Formula & Symmetry & Method & Volume of the conventional unit cell [Å³] & Number of atoms in the cell & Volume per atom [Å³] \\
\hline
Co$_2$NbNi & P4/mmm & r²SCAN+rVV10 & 47.09 & 4 & 11.77 \\